Computed values

* C16H10N4O2 [P-1]: r2SCAN+rVV10 conduction-band effective mass 8.10 m_e
* KBaP [F-43m], biaxial ε_∥ = -1.2%, (110) plane: LDA conduction-band effective mass 0.24 m_e